First-principles data

* W$_3$Ti$_2$Hf$_3$C$_4$ (space group #156), neutral Ti$_{\mathrm{Hf}}$ center (site 3 of 3), 48 atoms/cell: r²SCAN (remark: doubtful: the cells may differ in a second way, such as a distortion that only some of them made, so their differences needn't come from the stated change) maximum atomic displacement in the host lattice 0.139 angstrom
* HgZn5SeTe5 (space group Cm), neutral Se interstitial, 36-atom cell: r²SCAN maximum atomic displacement in the host lattice 1.244 angstrom
* CaMg4Ir (space group Pmma), neutral Ir-on-Mg antisite (site 1 of 3), 24-atom cell: r²SCAN maximum atomic displacement in the host lattice 0.201 angstrom
* Ge$_{15}$C (space group #1), neutral v$_{\mathrm{Ge}}$ center (site 11 of 15), 32 atoms/cell: r²SCAN maximum atomic displacement in the host lattice 1.867 angstrom
* ordered In$_{0.75}$Al$_{0.25}$P (space group #166), neutral Al$_{\mathrm{i}}$ center, 32 atoms/cell: r²SCAN maximum atomic displacement in the host lattice 0.439 angstrom
* AgMg$_2$Ca$_3$ (space group #12), neutral B$_{\mathrm{i}}$ center, 36 atoms/cell: r²SCAN maximum atomic displacement in the host lattice 0.489 angstrom